Computed values

Q: What does HISS give for a slab cut parallel to the (110) plane of MoNi2Zn (~7 Å thick)?
A: The theoretical band gap is 0.00 eV.

Q: What does r2SCAN give for Co0.51Cr0.16Al0.08B0.25 glass (remark: a learned potential made the glass; this method failed its lab check)?
A: The lattice component of the thermal conductivity at 300 K is 0.86 W/(m·K).

Q: What does r2SCAN give for ZrTaSn (P4/nmm)?
A: The unscreened plasma energy of the conduction electrons is 3.90 eV, the minimum principal-axis bare plasma energy ħω_p,min is 2.58 eV, the energy of the lowest plasmon mode is 16.90 eV, the α_s (opaque sample) is 45 %, the visible transmittance T_vis at a film thickness of 10 nm is 23 % and the width of the hyperbolic frequency range is 0.00 eV.

Task: estimate the r2SCAN+rVV10 result for ScOI (C2/m) (at 300 K).
Answer: phonon frequency below which 50% of the heat is carried 61 cm^-1 and phonon frequency below which 90% of the heat is carried 432 cm^-1

Task: estimate the r2SCAN+rVV10 with HSE06 band edges result for the polar orthorhombic ZrO2(110)/tetragonal AlInAs2(100) [zincblende (110)] heterojunction.
Answer: valence band step from AlInAs2 to ZrO2 -3.73 eV and conduction band step from AlInAs2 to ZrO2 0.377 eV

Task: estimate the r2SCAN result for SrMg6In2 (P4/mmm).
Answer: width of the hyperbolic frequency range 0.00 eV and mean imaginary part of the interband dielectric function from 800 to 2500 nm 44

Q: What does r2SCAN give for the (010) Cu2TiTe3 surface (C2/m) (Cu2TiTe3 termination above Cu2TiTe3)?
A: The half the trace of the surface stress tensor (tensile positive) is 0.0 N/m.

Q: What does r2SCAN+rVV10 with HSE06 band edges give for the point defect Cr_Mg in ordered Mg0.5Cd0.5Te (R3m) (at the chemical potential limit most favorable to the defect)?
A: The defect formation energy E^f for a mid-gap Fermi level is 0.90 eV.